First-principles data

Q: What does r2SCAN give for Ca$_2$Ni$_2$Si (No. 71)?
A: The mean Bader effective charge Q$_B$ of Ca is 1.31 e, the mean Bader effective charge Q$_B$ of Ni is -1.00 e and the mean Bader effective charge Q$_B$ of Si is -0.61 e.

Q: What does r2SCAN give for Sc$_8$Ag$_2$In (No. 12)?
A: The rigidity modulus is 24.8 GPa, the modulus of elasticity is 66.1 GPa, the transverse contraction ratio is 0.33, the D$_{calc}$ is 4.58 g/cm3, the hydrostatic bulk modulus is 64.1 GPa and the universal anisotropic index is 3.4.

Q: What does r2SCAN give for FeRh$_5$Zn$_4$ (No. 123)?
A: The real relative permittivity (n² − k²) at 633 nm is -0.09 and the absorptive part ε$_2$ of the complex permittivity for 633 nm light is 19.

Task: estimate the r²SCAN+rVV10 result for C10H8N4O2 (P21/c).
Answer: formation energy relative to the convex hull 374 meV/atom, cohesion energy 5.04 eV/atom and D$_{calc}$ 1.51 g/cm3

Task: estimate the r²SCAN+rVV10 result for RbSm$_2$CuSe$_4$ (No. 63).
Answer: enthalpy of formation -1.8 eV/atom

Q: What does r²SCAN+rVV10 give for KTlCu2Br4 (I222)?
A: The enthalpy of formation is -0.9 eV/atom.

Task: estimate the r2SCAN result for orthorhombic silver sulfocyanide (No. 58).
Answer: effective hole mass along the crystallographic c axis 1.3 m0, hole effective mass along the a axis 1.3 m0 and effective mass of holes in the b direction 1.4 m0

Q: What does r²SCAN+rVV10 give for C$_{18}$H$_{32}$N$_4$O$_4$ (No. 2)?
A: The mean atoms-in-molecules (AIM) basin volume for C is 7.5 Å³, the mean atoms-in-molecules (AIM) basin volume for H is 6.5 Å³, the mean atoms-in-molecules (AIM) basin volume for O is 17.4 Å³ and the mean atoms-in-molecules (AIM) basin volume for N is 13.4 Å³.

Task: estimate the r2SCAN result for crystalline IrNb on amorphous HfO2 with 2 O/nm² between them (remark: a learned potential made the glass; this method failed its lab check).
Answer: effective gate work function φ$_m$,eff 4.314 eV

Task: estimate the r²SCAN+rVV10 result for Cs$_2$ThCl$_4$F$_2$ (No. 12).
Answer: ΔE(VB1–VB2) 0.01 eV

Q: What does HSE06 give for BaCaAu$_2$ (110) (No. 123) (film thickness 10.6 Å)?
A: The computed bandgap energy is 0.0 eV.

Task: estimate the r2SCAN result for CrB-type ZrPd (111).
Answer: surface energy 1.6 J m-2